r2SCAN with HSE06 band edges gives the S_O defect in Li₄WO₅ (P-1) (Wyckoff 2i, at 0.17 0.81 0.57 in direct coordinates) (remark: further charges may be stable) a PL FWHM (300 K, electron capture, initial charge +1) of 0.67 eV.